DFT results

crystal, symmetry, method, result
Ac2CuOP2, No. 12, r2SCAN, quadrupole coupling size (O) 0.260 MHz; highest NQR line (O) 0.069 MHz
As2O7VZn, No. 14, r²SCAN+U, quadrupole coupling size (V) 4.31 MHz; highest NQR line (V) 0.864 MHz
CuS2Sc, No. 12, r2SCAN, quadrupole coupling size (Sc) 1.86 MHz; highest NQR line (Sc) 0.392 MHz
VNi9In2, P4/mmm, r2SCAN, quadrupole coupling size (In) 11.8 MHz; highest NQR line (In) 1.96 MHz
GeLa2Pd3Si4, No. 115, r2SCAN, quadrupole coupling size (Ge) 54.8 MHz; highest NQR line (Ge) 9.14 MHz
orthorhombic LaTiO3, Pnma, r²SCAN+U, quadrupole coupling size (Ti) 34.4 MHz; highest NQR line (Ti) 6.70 MHz
C18H13F3INO2, No. 2, r²SCAN+rVV10, quadrupole coupling size (I) 1984 MHz; highest NQR line (I) 593 MHz
BS4Y5, No. 87, r2SCAN, quadrupole coupling size (S) 2.32 MHz; highest NQR line (S) 1.20 MHz
C6H12N4OS, No. 2, r²SCAN+rVV10, quadrupole coupling size (S) 35.2 MHz; highest NQR line (S) 18.2 MHz
In2Sc2Zn15, No. 166, r2SCAN, quadrupole coupling size (In) 160 MHz; highest NQR line (In) 26.7 MHz
AcO6PuY, No. 163, r²SCAN+U, quadrupole coupling size (O) 2.20 MHz; highest NQR line (O) 0.643 MHz
AgAlBa2Mg6, No. 166, r2SCAN, quadrupole coupling size (Mg) 8.95 MHz; highest NQR line (Mg) 2.68 MHz; field gradient Vzz (Ag) -3.11 ×10²¹ V/m²; field gradient's asymmetry (Ag) 0.00; field gradient Vzz (Al) -0.25 ×10²¹ V/m²; field gradient's asymmetry (Al) 0.00
Ge2NY4, No. 139, r2SCAN, quadrupole coupling size (N) 1.94 MHz; highest NQR line (N) 1.46 MHz
HNa2SbZn, No. 11, r2SCAN, quadrupole coupling size (Sb) 118 MHz; highest NQR line (Sb) 34.7 MHz; field gradient Vzz (H) 0.87 ×10²¹ V/m²; field gradient's asymmetry (H) 0.03; quadrupole coupling size (H) 0.060 MHz; highest NQR line (H) 0.045 MHz
BiGePt, No. 198, r2SCAN, quadrupole coupling size (Bi) 45.6 MHz; highest NQR line (Bi) 7.60 MHz
MgNiSn2, No. 65, r2SCAN, quadrupole coupling size (Ni) 8.86 MHz; highest NQR line (Ni) 4.47 MHz; field gradient Vzz (Sn) -12.1 ×10²¹ V/m²; field gradient's asymmetry (Sn) 0.13
Br4CdInTl, No. 11, r²SCAN+rVV10, quadrupole coupling size (In) 36.1 MHz; highest NQR line (In) 5.66 MHz
C7H6ClNO5, No. 2, r²SCAN+rVV10, quadrupole coupling size (Cl) 73.0 MHz; highest NQR line (Cl) 36.6 MHz
CuAu-ordered AlGaN2, No. 115, r2SCAN, quadrupole coupling size (Al) 1.58 MHz; highest NQR line (Al) 0.474 MHz; field gradient Vzz (N) -1.81 ×10²¹ V/m²; field gradient's asymmetry (N) 0.80; quadrupole coupling size (N) 0.893 MHz; highest NQR line (N) 0.849 MHz
AlAuNi, No. 107, r2SCAN, quadrupole coupling size (Al) 3.58 MHz; highest NQR line (Al) 1.07 MHz
H6KNa2Rh, No. 164, r2SCAN, quadrupole coupling size (H) 0.070 MHz; highest NQR line (H) 0.056 MHz
H4LuRu, No. 40, r2SCAN, quadrupole coupling size (Ru) 28.0 MHz; highest NQR line (Ru) 8.38 MHz
V2NiRh9, P4/mmm, r2SCAN, quadrupole coupling size (Ni) 7.93 MHz; highest NQR line (Ni) 4.01 MHz
Ga2Ti3Zn, No. 123, r2SCAN, quadrupole coupling size (Ga) 36.8 MHz; highest NQR line (Ga) 18.4 MHz